{"compound": "Zr3N", "space_group": "R-3c, rhombohedral", "method": "r2SCAN meta-GGA", "unit cell volume (hexagonal axes, Z = 6) [Å³]": 438.0, "volume per atom [Å³]": 18.25}
{"compound": "ZrNi2Rh", "space_group": "P4/mmm, tetragonal", "method": "r2SCAN meta-GGA", "unit cell volume (Z = 1) [Å³]": 54.76}